Calculated properties

formula & symmetry & functional & result \\
\hline
Cu$_{2}$CdSiTe$_{2}$S$_{2}$ & C2, #5 & r2SCAN & magnitude of e²qQ/h at the S site 15.8 MHz; highest nuclear quadrupole resonance frequency of sulfur 8.04 MHz \\
CaTiTeO$_{6}$ & P-31c, #163 & r2SCAN & magnitude of e²qQ/h at the O site 5.65 MHz; highest nuclear quadrupole resonance frequency of oxygen 1.67 MHz \\
C$_{20}$H$_{15}$Br$_{2}$NO & P-1, #2 & r2SCAN+rVV10 & magnitude of e²qQ/h at the N site 2.73 MHz; highest nuclear quadrupole resonance frequency of nitrogen 2.72 MHz \\
LiC$_{3}$O$_{3}$N$_{3}$H$_{3}$Cl & R3m, #160 & r2SCAN+rVV10 & magnitude of e²qQ/h at the N site 3.32 MHz; highest nuclear quadrupole resonance frequency of nitrogen 2.90 MHz; zz component of the H electric-field-gradient tensor in its principal axis system 2.72 ×10²¹ V/m²; quadrupole asymmetry parameter for hydrogen 0.18; magnitude of e²qQ/h at the H site 0.188 MHz; highest nuclear quadrupole resonance frequency of hydrogen 0.150 MHz \\
K(NH$_{3}$)$_{2}$I & C2/c, #15 & r2SCAN+rVV10 & magnitude of e²qQ/h at the N site 3.76 MHz; highest nuclear quadrupole resonance frequency of nitrogen 2.84 MHz; zz component of the I electric-field-gradient tensor in its principal axis system 4.96 ×10²¹ V/m²; quadrupole asymmetry parameter for iodine 0.02; magnitude of e²qQ/h at the I site 82.5 MHz; highest nuclear quadrupole resonance frequency of iodine 24.8 MHz \\
Ba2MnHfTe5 & Cmc21 & r2SCAN+rVV10 & magnitude of e²qQ/h at the Hf site 1358 MHz; highest nuclear quadrupole resonance frequency of hafnium 290 MHz \\
TaI2Br2 & Immm & r2SCAN+rVV10 & magnitude of e²qQ/h at the Br site 104 MHz; highest nuclear quadrupole resonance frequency of bromine 52.5 MHz \\
ordered Zr$_{0.5}$Ti$_{0.5}$Co & Cmcm, #63 & r2SCAN & magnitude of e²qQ/h at the Ti site 2.03 MHz; highest nuclear quadrupole resonance frequency of titanium 0.416 MHz; zz component of the Co electric-field-gradient tensor in its principal axis system 0.50 ×10²¹ V/m²; quadrupole asymmetry parameter for cobalt 0.57; magnitude of e²qQ/h at the Co site 5.07 MHz; highest nuclear quadrupole resonance frequency of cobalt 1.05 MHz \\